{"formula": "orthorhombic BaAg2ZrTe4", "sg": "Cmm2", "xc": "PET-OMAD-S (machine-learned potential)", "unit cell volume [Å³]": 528.2, "number of atoms in the cell": 16}
{"formula": "trigonal SnGeSi", "sg": "P3m1", "xc": "GGA-PBEsol", "cell volume V (6 atoms) [Å³]": 153.2}
{"formula": "tetragonal Pt5GaAs", "sg": "P4/mmm", "xc": "r2SCAN meta-GGA", "volume of the unit cell [Å³]": 110.4, "number of atoms in the cell": 7}
{"formula": "orthorhombic MoRh", "sg": "Cmmm", "xc": "SOGGA", "unit-cell volume [Å³]": 114.4, "number of formula units Z": 4, "volume per atom [Å³]": 14.30}
{"formula": "MgHg2ZnSe4", "sg": "R3m", "xc": "PET-OMat-S (machine-learned potential)", "unit-cell volume (hexagonal axes) [Å³]": 670.6, "number of formula units Z": 3, "volume per atom [Å³]": 27.94}
{"formula": "Ti3W3Zn4", "sg": "Amm2", "xc": "GGA-PBE", "conventional cell volume (20 atoms) [Å³]": 308.9}
{"formula": "trigonal ZrSnSeTe3", "sg": "P3m1", "xc": "r2SCAN+rVV10", "cell volume [Å³]": 180.5, "number of formula units Z": 1}
{"formula": "Ta2NbV3", "sg": "R-3m", "xc": "r2SCAN meta-GGA", "unit cell volume (hexagonal axes) [Å³]": 284.3, "number of formula units Z": 3}